{"compound": "BaCa2LaNi", "space_group": "P4/mmm", "method": "DFT (r2SCAN)", "cell volume [Å³]": 186.2, "number of formula units Z": 1}
{"compound": "lanthanum lead niobium oxide LaPb2NbO6", "space_group": "P4/mmm, tetragonal", "method": "SevenNet-l3i5 (machine-learned potential)", "conventional cell volume [Å³]": 164.6, "number of atoms in the cell": 10, "volume per atom [Å³]": 16.46}